DFT results

- Ge1 N1 V3 (Cmcm, orthorhombic): DFT-PBEsol volume of the conventional unit cell 230.6 Å³, number of formula units Z 4
- O6 Sr2 Ti1 Zr1 (I4/m, tetragonal): DFT-r2SCAN unit cell volume (20 atoms) 259.1 Å³
- cubic sodium zinc fluoride: SevenNet-l3i5 (machine-learned potential) volume of the unit cell 66.72 Å³, number of formula units Z 1
- KLiSe6At2 (R3): DFT-PBEsol volume of the conventional unit cell (hexagonal axes) 1071 Å³, number of formula units Z 3